Compound	Symmetry	Functional	Theoretical Eg [eV]
KCuMnCl6	C2	HSE	2.10